Computed values

At the r²SCAN+rVV10 level, BaSr3Sb2O (I4mm) shows a phonon free energy at 50 K of 23 meV atom⁻¹, a phonon free energy at 100 K of 17 meV atom⁻¹, a phonon free energy at 200 K of -9 meV atom⁻¹, a phonon free energy at 298 K of -46 meV atom⁻¹, a phonon free energy at 600 K of -204 meV atom⁻¹ and a phonon free energy at 1000 K of -473 meV atom⁻¹.

According to r2SCAN, famatinite Cu3SbS4 (I-42m) has a phonon free energy at 50 K of 34 meV atom⁻¹, a phonon free energy at 100 K of 30 meV atom⁻¹, a phonon free energy at 200 K of 11 meV atom⁻¹, a phonon free energy at 298 K of -19 meV atom⁻¹, a phonon free energy at 600 K of -151 meV atom⁻¹ and a phonon free energy at 1000 K of -386 meV atom⁻¹.

At the r2SCAN level, α-sodium hexafluoroarsenate shows a phonon free energy at 50 K of 60 meV atom⁻¹, a phonon free energy at 100 K of 57 meV atom⁻¹, a phonon free energy at 200 K of 43 meV atom⁻¹, a phonon free energy at 298 K of 21 meV atom⁻¹, a phonon free energy at 600 K of -82 meV atom⁻¹ and a phonon free energy at 1000 K of -275 meV atom⁻¹.

At the r2SCAN level, monoclinic double perovskite Sr2InNbO6 shows a phonon free energy at 50 K of 57 meV atom⁻¹, a phonon free energy at 100 K of 55 meV atom⁻¹, a phonon free energy at 200 K of 43 meV atom⁻¹, a phonon free energy at 298 K of 23 meV atom⁻¹, a phonon free energy at 600 K of -75 meV atom⁻¹ and a phonon free energy at 1000 K of -262 meV atom⁻¹.

At the r2SCAN level, Mn2Co3Ga (P-3m1) shows a phonon free energy at 50 K of 41 meV atom⁻¹, a phonon free energy at 100 K of 39 meV atom⁻¹, a phonon free energy at 200 K of 27 meV atom⁻¹, a phonon free energy at 298 K of 5 meV atom⁻¹, a phonon free energy at 600 K of -105 meV atom⁻¹ and a phonon free energy at 1000 K of -309 meV atom⁻¹.

According to r2SCAN, Mg2VSbO6 (R3) has a phonon free energy at 50 K of 73 meV atom⁻¹, a phonon free energy at 100 K of 72 meV atom⁻¹, a phonon free energy at 200 K of 67 meV atom⁻¹, a phonon free energy at 298 K of 54 meV atom⁻¹, a phonon free energy at 600 K of -18 meV atom⁻¹ and a phonon free energy at 1000 K of -169 meV atom⁻¹.

According to r2SCAN, LaMgSi2 (I41/amd) has a phonon free energy at 50 K of 39 meV atom⁻¹, a phonon free energy at 100 K of 37 meV atom⁻¹, a phonon free energy at 200 K of 22 meV atom⁻¹, a phonon free energy at 298 K of -3 meV atom⁻¹, a phonon free energy at 600 K of -120 meV atom⁻¹ and a phonon free energy at 1000 K of -334 meV atom⁻¹.

According to r2SCAN, Cu2MgSiSe2S2 (C2) has a phonon free energy at 50 K of 39 meV atom⁻¹, a phonon free energy at 100 K of 35 meV atom⁻¹, a phonon free energy at 200 K of 18 meV atom⁻¹, a phonon free energy at 298 K of -9 meV atom⁻¹, a phonon free energy at 600 K of -134 meV atom⁻¹ and a phonon free energy at 1000 K of -357 meV atom⁻¹.

According to r2SCAN, LaIr2B2C (I4/mmm) has a phonon free energy at 50 K of 63 meV atom⁻¹, a phonon free energy at 100 K of 60 meV atom⁻¹, a phonon free energy at 200 K of 47 meV atom⁻¹, a phonon free energy at 298 K of 26 meV atom⁻¹, a phonon free energy at 600 K of -75 meV atom⁻¹ and a phonon free energy at 1000 K of -264 meV atom⁻¹.

At the r²SCAN+rVV10 level, thallium tetrachloroaurate (C2/c) shows a phonon free energy at 50 K of 25 meV atom⁻¹, a phonon free energy at 100 K of 17 meV atom⁻¹, a phonon free energy at 200 K of -11 meV atom⁻¹, a phonon free energy at 298 K of -51 meV atom⁻¹, a phonon free energy at 600 K of -214 meV atom⁻¹ and a phonon free energy at 1000 K of -490 meV atom⁻¹.

At the r2SCAN level, half-Heusler titanium nickel tin shows a phonon free energy at 50 K of 36 meV atom⁻¹, a phonon free energy at 100 K of 34 meV atom⁻¹, a phonon free energy at 200 K of 19 meV atom⁻¹, a phonon free energy at 298 K of -6 meV atom⁻¹, a phonon free energy at 600 K of -125 meV atom⁻¹ and a phonon free energy at 1000 K of -342 meV atom⁻¹.

According to r2SCAN, SrZrTeO6 (P312) has a phonon free energy at 50 K of 67 meV atom⁻¹, a phonon free energy at 100 K of 66 meV atom⁻¹, a phonon free energy at 200 K of 56 meV atom⁻¹, a phonon free energy at 298 K of 39 meV atom⁻¹, a phonon free energy at 600 K of -50 meV atom⁻¹ and a phonon free energy at 1000 K of -221 meV atom⁻¹.